Calculations on Li3NaS4Sr2 (space group P3m1) with r2SCAN+rVV10 yield a decomposition energy ΔEd (compound minus competing phases) of 41 meV/atom.
With r2SCAN, we obtain for Bi2CoNi2S2 (space group C2/m) (remark: with spin-orbit coupling) a decomposition energy ΔEd (compound minus competing phases) of 56 meV/atom.
Calculations on Li2NaO4Ta (space group C2/c) with r2SCAN yield a decomposition energy ΔEd (compound minus competing phases) of 14 meV/atom.